First-principles data

Ag2Au3 (P4/m); r²SCAN; average imaginary part of the interband relative permittivity (800–2500 nm): 13
La2CoGaSn (P4/mmm); r²SCAN; average imaginary part of the interband relative permittivity (800–2500 nm): 40
Zr6RuN (P-1); r²SCAN; average imaginary part of the interband relative permittivity (800–2500 nm): 37
ZrCuZn2 (F-43m); r²SCAN; average imaginary part of the interband relative permittivity (800–2500 nm): 9.0
tetragonal La$_2$MgCoAl (No. 123); r²SCAN; average imaginary part of the interband relative permittivity (800–2500 nm): 45
Y2NiIrGa4 (Amm2); r²SCAN; average imaginary part of the interband relative permittivity (800–2500 nm): 29
tetragonal Ca$_2$Mg$_5$As$_3$N$_2$ (No. 139); r²SCAN; average imaginary part of the interband relative permittivity (800–2500 nm): 7.1
monoclinic Y$_2$Sc$_3$Se$_6$ (No. 12); r²SCAN; average imaginary part of the interband relative permittivity (800–2500 nm): 8.6